DFT results

Task: estimate the HSE06 + spin-orbit coupling result for In0.6875Ga0.3125P/AlP0.375Sb0.625 on InP(110).
Answer: Ec(AlP0.375Sb0.625) - Ec(In0.6875Ga0.3125P) 0.490 eV, Ev(In0.6875Ga0.3125P) - Ev(AlP0.375Sb0.625) -0.345 eV, calculated energy gap of In0.6875Ga0.3125P 1.23 eV and calculated energy gap of AlP0.375Sb0.625 1.37 eV

Q: What does r2SCAN+rVV10 give for SnAs2 in No. 205?
A: The plasma energy is 3.04 eV, the root-mean-square Fermi velocity is 5.43 ×10⁵ m/s and the ρ0 × λ is 30.6 ×10⁻¹⁶ Ω m².